PdAuSn2 (P-3m1), pressure: 2 GPa
functional: r²SCAN+rVV10
computed band gap: 0.0 eV